Formula	Symmetry	Functional	Remark	Result
Ta4SiC2	Cmcm	r2SCAN	-	unscreened Drude plasma energy 3.04 eV; smallest eigenvalue of the unscreened plasma frequency tensor 2.89 eV; lowest-energy plasmon 22.35 eV; solar absorptance of an opaque sample 41 %; luminous transmittance of a 10 nm thick film 19 %; spectral extent of optical hyperbolicity 0.00 eV
orthorhombic ordered Cs$_{0.5}$Rb$_{1.5}$PBr$_5$	No. 25	r2SCAN	doubtful	electron effective mass m* 0.66 m_e
tetragonal ordered CdTe$_{0.5}$S$_{0.5}$	No. 122	r2SCAN	signs depend on the cell's orientation	second harmonic generation (SHG) coefficient d$_{14}$ -34.6 pm/V
tetragonal Ir$_9$FeTa$_2$	No. 123	r2SCAN	-	average partial charge on tantalum by Bader partitioning 1.80 e; average partial charge on iron by Bader partitioning 0.93 e; average partial charge on iridium by Bader partitioning -0.50 e